Calculated properties

Y4CoSe3 (space group P2/c)
functional: DFT (r2SCAN)
volume of the unit cell (16 atoms): 387.4 Å³
volume per atom: 24.21 Å³